Simulation summary

## Eu5Nb4O15 (europium niobium oxide) (space group P-3m1, #164)
DFT (r2SCAN) results
E_above_hull: 16 meV/atom
cohesive energy of the solid: 6.48 eV/atom
D(E_F): 0.42 per eV per atom
unenhanced Sommerfeld coefficient γ: 23.8 mJ/(mol K²)
density: 7.24 g/cm³

## Mg-Ag-Au-Al compound MgAgAu2Al2 (space group P-3m1, #164)
DFT (r2SCAN) results
E_above_hull: 68 meV/atom
cohesive energy of the solid: 3.48 eV/atom
D(E_F): 0.23 per eV per atom
unenhanced Sommerfeld coefficient γ: 3.24 mJ/(mol K²)
density: 9.55 g/cm³
formation enthalpy with spin-orbit coupling: -0.397 eV/atom

## Mn2ZnC (manganese zinc carbide) (space group R3m, #160)
DFT (r2SCAN) results
E_above_hull: 43 meV/atom
cohesive energy of the solid: 3.95 eV/atom
D(E_F): 0.32 per eV per atom
unenhanced Sommerfeld coefficient γ: 2.96 mJ/(mol K²)
density: 6.82 g/cm³

## Sr2PdPt (space group P4/mmm)
DFT (r2SCAN) results
E_above_hull: 83 meV/atom
cohesive energy of the solid: 4.02 eV/atom
D(E_F): 0.24 per eV per atom
unenhanced Sommerfeld coefficient γ: 2.24 mJ/(mol K²)
density: 7.93 g/cm³
formation enthalpy with spin-orbit coupling: -0.630 eV/atom

## La2RhPt3P4 (lanthanum rhodium platinum phosphide) (space group P-4m2, #115)
DFT (r2SCAN) results
E_above_hull: 101 meV/atom
cohesive energy of the solid: 5.54 eV/atom
D(E_F): 0.34 per eV per atom
unenhanced Sommerfeld coefficient γ: 8.1 mJ/(mol K²)
density: 10.18 g/cm³
formation enthalpy with spin-orbit coupling: -1.142 eV/atom

## Y-Co-Ag compound Y3Co2Ag (space group P4/mmm, #123)
DFT (r2SCAN) results
E_above_hull: 0.0 meV/atom
cohesive energy of the solid: 4.30 eV/atom
D(E_F): 0.48 per eV per atom
unenhanced Sommerfeld coefficient γ: 6.72 mJ/(mol K²)
density: 6.50 g/cm³

## Cr-Mn-Ir-Ga compound CrMnIr4Ga2 (space group P4/mmm, #123)
DFT (r2SCAN) results
E_above_hull: 0.0 meV/atom
cohesive energy of the solid: 5.55 eV/atom
D(E_F): 0.40 per eV per atom
unenhanced Sommerfeld coefficient γ: 7.52 mJ/(mol K²)
density: 15.25 g/cm³
formation enthalpy with spin-orbit coupling: -0.420 eV/atom

## Rh-Ir-Cu compound Rh4Ir3Cu (space group C2/m, #12)
DFT (r2SCAN) results
E_above_hull: 13 meV/atom
cohesive energy of the solid: 5.89 eV/atom
D(E_F): 0.76 per eV per atom
unenhanced Sommerfeld coefficient γ: 14.24 mJ/(mol K²)
density: 15.98 g/cm³
formation enthalpy with spin-orbit coupling: -0.018 eV/atom